Simulation summary

We ran r2SCAN+rVV10 on CrK2NiSe4 (space group Fddd, No. 70) and found that its P(EF) is -100 %.

We ran r2SCAN+rVV10 on CeCl6CuRb (space group P-1, No. 2) and found that its P(EF) is 100 %.